{"formula": "Zr2O", "sg": "Pbcn", "xc": "r2SCAN meta-GGA", "volume of the unit cell (Z = 4) [Å³]": 190.7}
{"formula": "Al₅AgSe₈", "sg": "P-42m, no. 111", "xc": "r2SCAN+rVV10", "volume of the unit cell [Å³]": 342.7, "number of formula units Z": 1}
{"formula": "CoAu₅", "sg": "Cmmm, no. 65", "xc": "SevenNet-0 (machine-learned potential)", "volume of the unit cell [Å³]": 206.4, "number of formula units Z": 2}
{"formula": "cubic perovskite MoPbO₃", "sg": "Pm-3m, no. 221", "xc": "rev-vdW-DF2", "volume of the unit cell [Å³]": 64.08, "number of atoms in the cell": 5}
{"formula": "MoNbO₄", "sg": "Cmmm, no. 65", "xc": "r2SCAN meta-GGA", "volume of the unit cell (12 atoms) [Å³]": 141.0}
{"formula": "InPtMg₂La", "sg": "I4mm, no. 107", "xc": "r2SCAN meta-GGA", "volume of the unit cell (Z = 2) [Å³]": 239.4, "volume per atom [Å³]": 23.94}
{"formula": "Ba₂ClF₃", "sg": "P4/nmm, no. 129", "xc": "r2SCAN meta-GGA", "volume of the unit cell (12 atoms) [Å³]": 259.1}
{"formula": "Au₂SrB₂", "sg": "Fddd, no. 70", "xc": "r2SCAN meta-GGA", "volume of the unit cell [Å³]": 690.5, "number of atoms in the cell": 40}